Calculated properties

cubic MgMoO4 (P-43m, cubic) | DFT-r2SCAN | unit-cell volume: 80.34 Å³ | number of formula units Z: 1
tetragonal Ti2Au2AlIn (P-4m2, tetragonal) | PET-OMat-S (machine-learned potential) | unit cell volume (6 atoms): 120.2 Å³